Computed values

| Crystal | Space group | System | Theory | Remark | Result | experiment |
|---|---|---|---|---|---|---|
| TiFeRhAl | No. 216 | electrons in the conduction band | r2SCAN + SOC | The undoped crystal's own electrons and holes change the coefficient by 10 μV/K or more up to 10¹⁸ per cm³ at 300 K, up to 10¹⁹ at 600 K and up to 10²⁰ at 900 K, and the second set's often at heavier doping and lower temperature too. Those values, of which some even have their sign reversed, hang on the gap, and on giving electrons and holes the same relaxation time. HSE06 gives these bands a gap of 1.28 eV | Seebeck coefficient S at T = 600 K and doping concentration 1e+18 cm⁻³ 42 uV/K; Seebeck coefficient S at T = 600 K and doping concentration 1e+19 cm⁻³ -206 uV/K; Seebeck coefficient S at T = 600 K and doping concentration 1e+20 cm⁻³ -353 uV/K; Seebeck coefficient S at T = 600 K and doping concentration 1e+21 cm⁻³ -169 uV/K | - |
| FeNiIr2 | No. 119 | double counting: fixed, bands: pbesol, kelvin: 600 | PBEsol+DMFT at 600 K with a fixed double counting, paramagnetic | - | band gap of the paramagnetic state from DMFT 0.0 eV; DMFT mass renormalization 2.68; DMFT Sommerfeld coefficient per mole of formula units 42.0 mJ/(mol K²); largest long-lived local moment along one axis in paramagnetic DMFT 1.79 Bohr magnetons; max. local √⟨m_z²⟩ (DMFT) 2.38 Bohr magnetons | - |
| half-Heusler TaPtGa | - | silicon-for-gallium substitution | DFT-HSE06 | further charges may be stable | (+1/0) charge transition level above the VBM 1.63 eV; (+1/0) charge transition level below the CBM 0.00 eV | - |
| 1L BiOI on a ZrC(100) electrode | - | - | r2SCAN+rVV10 | - | W_ad (unrelaxed) 0.384 J/m2; vertical separation d_z at the interface 3.382 Å; WF of the contact 4.030 eV; vacuum level (VL) shift due to the added sheet 0.288 eV | - |
| Zr3Ge(110) (P42/n) grown on TaB2(0001) (P6/mmm) | - | - | r2SCAN+rVV10 | - | work of separation 6.48 J/m2; shortest interatomic distance across the interface 2.39 Å; contact potential across the interface -2.57 eV | - |
| C4H10N3O5P | No. 2 | - | r2SCAN+rVV10 shifted to the HSE06 gap | - | refractive index at 31° from [001] at a wavelength of 589 nm 1.48; principal refractive index at 589 nm (22° from a) 1.71; n (λ = 589 nm, E at 50° to b) 1.80 | - |
| Mg3AgCu2 | P-3m1 | - | DFT-PBEsol | - | room-temperature resistivity 4.3 micro-ohm cm | - |
| cubic cesium antimonide | - | - | GW (G0W0 from r2SCAN) | - | calculated energy band gap 1.87 eV | band gap 1.6 eV (DO3) |